Crystal, Symmetry, Theory, Mean electron effective mass [electron masses]
SrBiPaO2, No. 107, r2SCAN, 2.90